Computed values

* orthorhombic In2AuCa (Cmcm): HSE06 hybrid DFT unit-cell volume 381.3 Å³, number of formula units Z 4, volume per atom 23.83 Å³
* hexagonal WBa3N3 (P6_3/m): r2SCAN meta-GGA unit-cell volume 344.0 Å³, number of atoms in the cell 14
* orthorhombic MnW2VB4 (Pmm2): r2SCAN meta-GGA unit-cell volume 76.96 Å³, number of atoms in the cell 8
* hexagonal La3Sr2Ge3 (P6_3/mcm): r2SCAN meta-GGA unit-cell volume 504.2 Å³, number of formula units Z 2, volume per atom 31.51 Å³
* orthorhombic Sn4NaCs3 (Cmcm): r2SCAN meta-GGA unit-cell volume (32 atoms) 1401 Å³
* cubic Ni2Y2O7 (Fd-3m): HSEsol unit-cell volume 907.3 Å³, number of atoms in the cell 88, volume per atom 10.31 Å³
* rhombohedral CdHg (R-3m): DFT-LDA unit-cell volume (hexagonal axes) 127.5 Å³, number of formula units Z 3
* orthorhombic Au2CaSiS4 (I222): r2SCAN meta-GGA unit-cell volume 374.9 Å³, number of formula units Z 2, volume per atom 23.43 Å³
* trigonal AlGa6La2 (P-3m1): revTPSS unit-cell volume 179.9 Å³, number of atoms in the cell 9, volume per atom 19.99 Å³
* monoclinic Cu31NiGe4 (Pm): r2SCAN meta-GGA unit-cell volume 425.9 Å³, number of formula units Z 1
* monoclinic HfCaSb2 (Cm): DFT (PBEsol) unit-cell volume 218.5 Å³, number of atoms in the cell 8
* monoclinic SbTaF8 (P2/m): PBE+D3(BJ) unit-cell volume (Z = 1) 155.3 Å³